* LiScC2O6 (space group R-3, no. 148): DFT-HSE06 cell length a 4.723 Å, c-axis length 15.45 Å